Calculated properties

La2MgGeO6 (space group R-3), Zr on La's site by r²SCAN with HSE06 band edges → transition level above valence band (+1/0) 4.96 eV, transition level below conduction band (+1/0) 1.04 eV, transition level above valence band (0/-1) 5.34 eV, transition level above valence band (-1/-2) 5.56 eV, transition level below conduction band (-1/-2) 0.43 eV
AgInW₂O₈ (silver indium tungsten oxide) (space group P2/c, No. 13), missing Ag atom by r²SCAN with HSE06 band edges (remark: further charges may be stable) → transition level above valence band (0/-1) 0.74 eV, transition level below conduction band (0/-1) 2.78 eV
LT-TiPtGe, missing Pt atom by HSE06 (remark: further charges may be stable) → transition level above valence band (0/-2) 0.92 eV, transition level below conduction band (0/-2) 0.71 eV
melt-quenched amorphous SrTiO₃, Zr at the Ti position, arithmetic mean over sites by r2SCAN (remark: the same calculation in HSE06 failed its lab check; a learned potential made the glass) → transition level above valence band (+1/0) 0.18 eV, transition level above valence band (0/-1) 3.43 eV
La₂W₂O₉ (lanthanum tungsten oxide) (space group P-1, No. 2), Nb at the W position, on the 2i (0.34, 0.35, 0.8) site by DD-RSH-CAM → transition level above valence band (+1/0) 1.52 eV, transition level below conduction band (+1/0) 4.08 eV, transition level above valence band (0/-1) 1.80 eV, transition level below conduction band (0/-1) 3.79 eV
HfO₂ (hafnium oxide) (space group Pca2₁, No. 29), Ce at the Hf position by r²SCAN with HSE06 band edges (remark: further charges may be stable) → transition level above valence band (0/-1) 3.68 eV, transition level below conduction band (0/-1) 2.40 eV
Ru₃Al₂Si₃ (ruthenium aluminum silicide) (space group P-1, No. 2), Ru self-interstitial by r²SCAN with HSE06 band edges → transition level above valence band (+1/0) 0.14 eV, transition level below conduction band (+1/0) 0.46 eV, transition level above valence band (0/-1) 0.35 eV, transition level below conduction band (0/-1) 0.26 eV
corundum-type Mg₄Ta₂O₉, Mg-on-Ta antisite by HSE06 (remark: further charges may be stable) → transition level above valence band (-1/-2) 2.08 eV, transition level below conduction band (-1/-2) 3.97 eV, transition level above valence band (-2/-3) 2.40 eV, transition level below conduction band (-2/-3) 3.64 eV